Simulation summary

Calculations on Cu(OH)Br (space group Pbca, no. 61) with r2SCAN+rVV10 yield a formation energy from the elements of -0.76 eV per atom.